Calculated properties

Task: estimate the r²SCAN result for InLa$_{5}$ (Cmmm).
Answer: compression modulus 28 GPa

Task: estimate the MACE-MPA-0 (machine-learned potential) result for CoFe$_{2}$Ni$_{4}$Pt (P4/mmm).
Answer: compression modulus 216 GPa

Q: What does EAM (force field) give for Mo$_{2}$W$_{5}$ (R$\bar{3}$m)?
A: The compression modulus is 294 GPa.

Task: estimate the r²SCAN result for Mg$_{7}$Rh$_{3}$ (C2/m).
Answer: compression modulus 75 GPa

Q: What does r²SCAN give for In2TeSe2 (R-3m)?
A: The compression modulus is 26 GPa.

Q: What does r²SCAN give for Cu$_{4}$La$_{3}$Mg$_{7}$ (C2/m)?
A: The compression modulus is 49 GPa.

Task: estimate the GGA-PBEsol result for BiIn$_{4}$NP$_{2}$ (Pmm2).
Answer: compression modulus 63 GPa

Task: estimate the r2SCAN+D3 result for scheelite F$_{4}$LiLu.
Answer: compression modulus 96 GPa
In the lab, F4LiLu (I41/a) shows a bulk modulus of 85 GPa (scheelite, 298 K, Birch-Murnaghan fit, synchrotron powder XRD).

Q: What does r²SCAN give for AgCu$_{8}$ (Immm)?
A: The compression modulus is 151 GPa.

Task: estimate the r²SCAN result for Li2Nd2Ge3 (Cmcm).
Answer: compression modulus 66 GPa

Q: What does r²SCAN give for In2Al2AsBi3 (P-4m2)?
A: The compression modulus is 45 GPa.

Q: What does r2SCAN+rVV10 give for S$_{2}$Sb$_{2}$Te (R3m)?
A: The compression modulus is 37 GPa.

Q: What does r²SCAN give for β′-AgCd?
A: The compression modulus is 88 GPa.

Task: estimate the GGA-PBEsol result for Heusler InNi$_{2}$U.
Answer: compression modulus 155 GPa

Q: What does r²SCAN give for NbW5 (Cmmm)?
A: The compression modulus is 294 GPa.

Task: estimate the GGA-PBEsol result for Fe5Sn (Cmmm).
Answer: compression modulus 158 GPa

Task: estimate the r²SCAN result for AuBi (P6$_{3}$/mmc).
Answer: compression modulus 86 GPa

Task: estimate the r²SCAN result for Ti6O9(BO3)N (P-6).
Answer: compression modulus 131 GPa

Task: estimate the r²SCAN result for Al$_{2}$CuTa (P4/mmm).
Answer: compression modulus 155 GPa

Task: estimate the r2SCAN+rVV10 result for C$_{10}$H$_{12}$S$_{4}$ (P$\bar{1}$).
Answer: compression modulus 13 GPa

Q: What does r²SCAN give for VCr2Ga (Ama2)?
A: The compression modulus is 104 GPa.

Q: What does PET-MAD-S 1.6 (machine-learned potential) give for Ti3Mo3PdAl (R3)?
A: The compression modulus is 171 GPa.

Task: estimate the r2SCAN+rVV10 result for zinc-blende InP.
Answer: compression modulus 71 GPa
In experiments on InP (F-43m), the bulk modulus is 73 GPa.

Task: estimate the r²SCAN result for CuInSnS4 (Imma).
Answer: compression modulus 78 GPa